zircon-type HfSiO4, complex of titanium replacing hafnium and a silicon vacancy (Ti_{Hf}–V_{Si}) / HSE06 hybrid DFT (remark: Ti_Hf–v_Si can rearrange into a lower defect) / (1-/3-) thermodynamic transition level above the valence band edge: 2.91 eV / (1-/3-) thermodynamic transition level below the conduction band edge: 4.33 eV
Ac2AgIn3 [Cm, #8] / r2SCAN meta-GGA / ħω_p (intraband, unscreened): 2.55 eV / minimum Drude plasma frequency over polarization directions: 2.18 eV / lowest plasmon frequency: 11.27 eV / opaque-surface solar absorptance α_sol: 42 % / visible transmittance T_vis at a film thickness of 10 nm: 21 % / spectral width of the indefinite-permittivity range: 0.00 eV